At the PBEsol+DMFT level, NbAuAl2 (P4/mmm, no. 123) ((100)-plane biaxial strain: -1%) shows a Sommerfeld coefficient γ of 3.648 mJ/(mol K²). According to r²SCAN+rVV10, Pb2HgO2I2 (C2/m, no. 12) has a lattice vibrational entropy at 50 K of 67.9 J/(mol K), a lattice vibrational entropy at 100 K of 142.1 J/(mol K), a lattice vibrational entropy at 200 K of 238.0 J/(mol K), a lattice vibrational entropy at 298 K of 300.3 J/(mol K), a lattice vibrational entropy at 600 K of 417.2 J/(mol K) and a lattice vibrational entropy at 1000 K of 505.4 J/(mol K). According to r²SCAN, Zr4InC2Te (P-6m2) has an E_hull of 29 meV atom⁻¹, a crystal binding energy relative to isolated atoms of 6.25 eV atom⁻¹, a total DOS at the Fermi energy of 0.19 per eV per atom, a bare electronic specific heat coefficient γ of 3.52 mJ/(mol K²), a theoretical density of 7.15 g/cm^3 and a SOC-corrected formation energy of -0.919 eV atom⁻¹. According to PBEsol+DMFT, YPtMn (Pmma, no. 51) (in the YNiMn lattice) has a Sommerfeld coefficient γ of 6.084 mJ/(mol K²). At the r²SCAN level, Sc2CO (R-3m, no. 166) shows an E_hull of 20 meV atom⁻¹, a crystal binding energy relative to isolated atoms of 6.75 eV atom⁻¹, a total DOS at the Fermi energy of 0.02 per eV per atom, a bare electronic specific heat coefficient γ of 0.20 mJ/(mol K²) and a theoretical density of 4.09 g/cm^3. According to PBEsol+DMFT, MgRu4Ga3 (R-3m) has a Sommerfeld coefficient γ of 26.096 mJ/(mol K²). At the r²SCAN+rVV10 level, amorphous Al19.9B9.6Si8.8O61.8 (remark: a learned potential made the glass) shows a S_vib(300 K) of 1.62 k_B per atom and a zero-point vibrational energy of 104 meV atom⁻¹. According to PBEsol+DMFT, Ni4In2SnSb (Pm) (on the lattice of Cu4In2SnSb) has a Sommerfeld coefficient γ of 14.088 mJ/(mol K²).